First-principles data

compound	space group	method	MLIP-relaxed volume [Å³ per atom]	MLIP formation energy (MLIP-relaxed structures) [eV atom⁻¹]	ΔE_MLIP vs. competing phases (all phases MLIP-relaxed) [meV/atom]
LaSi2Y	Cmcm	the learned potential PET-MAD, at its own relaxed structure and not DFT's	23.75	-0.821	43
CaMnSeO4	C2/c	the learned potential PET-OMATPES, at its own relaxed structure and not DFT's	16.63	-1.891	213